rhombohedral GaCdSbSe [R3m], electrons
functional: r2SCAN with spin–orbit coupling
remark: The undoped crystal's own electrons and holes change the coefficient by 10 μV/K or more up to 10¹⁸ per cm³ at 900 K, and the second set's often at heavier doping and lower temperature too. Those values hang on the gap, and on giving electrons and holes the same relaxation time. r2SCAN usually makes a gap too narrow. HSE06 gives these bands a gap of 0.74 eV
maximum PF/τ at 600 K with a Seebeck coefficient of at least 100 μV/K in magnitude: 2.6 ×10¹⁰ W/(m K² s)

hexagonal SnCuY3S7 [P63], electrons
functional: HSE06 with spin–orbit coupling
maximum power factor per unit relaxation time (PF/τ) at room temperature: 10 ×10¹⁰ W/(m K² s)
maximum power factor per unit relaxation time (PF/τ) at 600 K: 23 ×10¹⁰ W/(m K² s)
maximum power factor per unit relaxation time (PF/τ) at 900 K: 29 ×10¹⁰ W/(m K² s)

Ca2MgSi2O7 [P-421m], holes
functional: r2SCAN with spin–orbit coupling
maximum power factor per unit relaxation time (PF/τ) at room temperature: 22 ×10¹⁰ W/(m K² s)
maximum power factor per unit relaxation time (PF/τ) at 600 K: 33 ×10¹⁰ W/(m K² s)
maximum power factor per unit relaxation time (PF/τ) at 900 K: 35 ×10¹⁰ W/(m K² s)

NaSr3TaO6 [R-3c], holes
functional: HSE06 with spin–orbit coupling
maximum power factor per unit relaxation time (PF/τ) at room temperature: 13 ×10¹⁰ W/(m K² s)
maximum power factor per unit relaxation time (PF/τ) at 600 K: 18 ×10¹⁰ W/(m K² s)
maximum power factor per unit relaxation time (PF/τ) at 900 K: 18 ×10¹⁰ W/(m K² s)

orthorhombic perovskite HfBaS3, electrons
functional: HSE06 with spin–orbit coupling
maximum power factor per unit relaxation time (PF/τ) at room temperature: 16 ×10¹⁰ W/(m K² s)
maximum power factor per unit relaxation time (PF/τ) at 600 K: 44 ×10¹⁰ W/(m K² s)
maximum power factor per unit relaxation time (PF/τ) at 900 K: 72 ×10¹⁰ W/(m K² s)

SrAg2Te2 [P-3m1], electrons
functional: r2SCAN with spin–orbit coupling
maximum PF/τ at 600 K with a Seebeck coefficient of at least 100 μV/K in magnitude: 3.9 ×10¹⁰ W/(m K² s)
maximum PF/τ at 900 K with a Seebeck coefficient of at least 100 μV/K in magnitude: 8.7 ×10¹⁰ W/(m K² s)

orthorhombic InBiBa2Se5 [Cmc21], holes
functional: r2SCAN with spin–orbit coupling
maximum power factor per unit relaxation time (PF/τ) at room temperature: 9.3 ×10¹⁰ W/(m K² s)
maximum power factor per unit relaxation time (PF/τ) at 600 K: 17 ×10¹⁰ W/(m K² s)
maximum power factor per unit relaxation time (PF/τ) at 900 K: 20 ×10¹⁰ W/(m K² s)

monoclinic InMg2AgSe4 [Cm], electrons
functional: HSE06 with spin–orbit coupling
maximum power factor per unit relaxation time (PF/τ) at room temperature: 1.6 ×10¹⁰ W/(m K² s)
maximum power factor per unit relaxation time (PF/τ) at 600 K: 4.4 ×10¹⁰ W/(m K² s)
maximum power factor per unit relaxation time (PF/τ) at 900 K: 8.0 ×10¹⁰ W/(m K² s)

monoclinic ZnLu2O4 [C2/m], electrons
functional: r2SCAN with spin–orbit coupling
maximum power factor per unit relaxation time (PF/τ) at room temperature: 2.9 ×10¹⁰ W/(m K² s)
maximum power factor per unit relaxation time (PF/τ) at 600 K: 7.8 ×10¹⁰ W/(m K² s)
maximum power factor per unit relaxation time (PF/τ) at 900 K: 13 ×10¹⁰ W/(m K² s)

Sr2C3 [Fdd2], holes
functional: HSE06 with spin–orbit coupling
maximum power factor per unit relaxation time (PF/τ) at room temperature: 9.4 ×10¹⁰ W/(m K² s)
maximum power factor per unit relaxation time (PF/τ) at 600 K: 22 ×10¹⁰ W/(m K² s)
maximum power factor per unit relaxation time (PF/τ) at 900 K: 32 ×10¹⁰ W/(m K² s)

orthorhombic GeS2 [Fdd2], electrons
functional: HSE06 with spin–orbit coupling
maximum power factor per unit relaxation time (PF/τ) at room temperature: 9.8 ×10¹⁰ W/(m K² s)
maximum power factor per unit relaxation time (PF/τ) at 600 K: 23 ×10¹⁰ W/(m K² s)
maximum power factor per unit relaxation time (PF/τ) at 900 K: 35 ×10¹⁰ W/(m K² s)

chalcopyrite ZnGeAs2 [I-42d], electrons
functional: r2SCAN with spin–orbit coupling
remark: The undoped crystal's own electrons and holes change the coefficient by 10 μV/K or more up to 10¹⁸ per cm³ at 900 K, and the second set's often at heavier doping and lower temperature too. Those values hang on the gap, and on giving electrons and holes the same relaxation time. r2SCAN usually makes a gap too narrow. HSE06 gives these bands a gap of 0.96 eV
maximum PF/τ at room temperature with a Seebeck coefficient of at least 100 μV/K in magnitude: 8.0 ×10¹⁰ W/(m K² s)
maximum PF/τ at 600 K with a Seebeck coefficient of at least 100 μV/K in magnitude: 39 ×10¹⁰ W/(m K² s)